Computed values

At the r2SCAN+rVV10 level, monoclinic C18H10S2 (No. 14) shows a CBM effective mass of 3.40 m₀.
At the r2SCAN+rVV10 level, cubic Cu2O(111) covered by cubic Na2Te(111) shows an ideal work of separation (W_sep) of 0.782 J/m2, a minimum atom–atom distance between film and substrate of 2.21 Å and an interface dipole potential of -2.14 eV.
At the DFT (r2SCAN) level, triclinic gadolinium pyrogermanate (Gd2Ge2O7) (No. 1) shows a Curie–Weiss temperature of -4.8 K.
According to DFT (r2SCAN), rhombohedral Cu3PuSe3 (copper plutonium selenide) (No. 148) has a computed band gap of 0.28 eV.
According to DFT (r2SCAN), monoclinic LiNa3O6TeZn (No. 5) (at a temperature of 300 K) has a κ_L of 3.6 W/mK, a lattice thermal conductivity κ_pure of isotopically pure material of 3.6 W/mK, a lattice thermal conductivity at a grain size of 100 nm of 2.7 W/mK, a lattice thermal diffusivity (D_lat) of 1.2 mm²/s, a C_V/V of 3.02 MJ/(m³ K) and a heat-capacity-weighted mean anharmonic linewidth relative to frequency (%) of 3.2.
At the DFT (r2SCAN) level, Pd4AuB (C2/c) shows a 4d orbital population per Pd atom (occupied states) of 9.3, a centroid of the occupied Pd 4d PDOS (E_F = 0) of -2.88 eV, a 5d orbital population per Au atom (occupied states) of 9.7, a centroid of the occupied Au 5d PDOS (E_F = 0) of -3.97 eV, a 2p orbital population per B atom (occupied states) of 2.2 and a centroid of the occupied B 2p PDOS (E_F = 0) of -5.00 eV.
According to r2SCAN+SOC, CuScZrSe4 (Imma) (remark: The undoped crystal's own electrons and holes change the coefficient by 10 μV/K or more up to 10¹⁹ per cm³ at 300 K, up to 10²⁰ at 600 K and up to 10²⁰ at 900 K, and the second set's often at heavier doping and lower temperature too. Those values, of which some even have their sign reversed, hang on the overlap, and on giving electrons and holes the same relaxation time. r2SCAN can close a real gap. HSE06 gives these bands a gap of 0.31 eV) has an undoped electrical conductivity over relaxation time along the a axis at 300 K of 1.5 ×10¹⁸ per Ω m s, an undoped electrical conductivity over relaxation time along the a axis at 600 K of 3.1 ×10¹⁸ per Ω m s, an undoped electrical conductivity over relaxation time along the a axis at 900 K of 5.7 ×10¹⁸ per Ω m s, an undoped electrical conductivity over relaxation time along the b axis at 300 K of 1.7 ×10¹⁸ per Ω m s, an undoped electrical conductivity over relaxation time along the b axis at 600 K of 3.7 ×10¹⁸ per Ω m s and an undoped electrical conductivity over relaxation time along the b axis at 900 K of 6.4 ×10¹⁸ per Ω m s.
According to PBEsol+DMFT, orthorhombic intermetallic MnCo4Al2In (No. 47) has a maximum PM-phase persistent d-shell moment of 3.357 Bohr magnetons and a highest instantaneous on-site magnetic moment of the d electrons of 3.557 Bohr magnetons.
At the hybrid DFT (HSE06) level, SrAl2Te4 (I422) shows a lattice parameter a of 8.368 Å, a c of 6.692 Å, a density of 4.621 g/cm³, a ⟨d_NN⟩ of 2.756 Å and a minimum atomic pair distance r_min of 2.628 Å.
According to r2SCAN with independent particles and G0W0's gap, tetragonal Ga2GeMgN4 (No. 121) has an Abbe number V_d of 29.2, a spread in the absorption edge across light polarizations of 0.05 eV, an ion-clamped dielectric constant within the independent-particle approximation (IPA) of 4.60, a maximum theoretical power conversion efficiency (PCE) of a solar absorber layer 500 nm thick of 0.2 % and an abs. coeff. (589 nm) of 0.00 per μm.
According to DFT (r2SCAN), tetragonal Ta4CuP (tantalum copper phosphide) (No. 124) has an ω_p of 3.37 eV, an rms electron group velocity at E_F of 3.09 ×10⁵ m/s, a product of resistivity and mean free path of 14.3 ×10⁻¹⁶ Ω m², a ħω_p,min of 3.37 eV, an ω_p,max of 3.38 eV and a resistivity scaling figure of merit ρλ for the best axis of 13.8 ×10⁻¹⁶ Ω m².
At the r2SCAN+rVV10 level, a-Sn0.53In0.47Ox (remark: a learned potential made the glass; this method failed its lab check; its conductivities tend to be low) shows a thermal conductivity (Allen-Feldman, 100 K) of 0.439 W/mK, a thermal conductivity (Allen-Feldman, 150 K) of 0.584 W/mK, a thermal conductivity (Allen-Feldman, 200 K) of 0.687 W/mK, a thermal conductivity (Allen-Feldman, 250 K) of 0.759 W/mK, a thermal conductivity (Allen-Feldman, 400 K) of 0.871 W/mK and a thermal conductivity (Allen-Feldman, 500 K) of 0.904 W/mK.
At the WC level, hexagonal ordered EuCuSi0.5Ge0.5 (No. 187) shows a D(E) averaged from about 0.2 eV below to about 0.2 eV above E_F of 2.095 states/eV per atom, a spin polarisation near the Fermi level of 71.50 % and a largest local magnetic moment (spin contribution) of 6.540 Bohr magnetons.
At the r2SCAN+rVV10 level, monolayer WSSe (Se side down) on Hf(0001) shows an unrelaxed work of separation W_sep of 1.800 J/m2, an interlayer distance of 2.076 Å, a contact work function of 4.519 eV and a vacuum level shift on adding the 2D layer of 0.146 eV.
At the r2SCAN+rVV10 level, Cu3Au(111) in contact with SnO2-terminated BaSnO3(001) shows an interfacial distance of 2.07 Å.
At the DFT (r2SCAN) level, Rh2Si (Pnma) shows a K_0 of 242 GPa.